SrInPb [Pnma] / PBE+D3(BJ) / unit cell volume: 382.2 Å³ / number of atoms in the cell: 12
MgCrO2 [R-3m] / LDA (remark: not the ground state) / unit cell volume (hexagonal axes): 105.3 Å³ / number of formula units Z: 3
BiCuIn₂ [R3m] / PBEsol / unit cell volume (hexagonal axes, Z = 3): 288.4 Å³ / volume per atom: 24.03 Å³
IrMgO₆Sr₂ [Fm3̄m] / PBE / unit cell volume (Z = 4): 503.5 Å³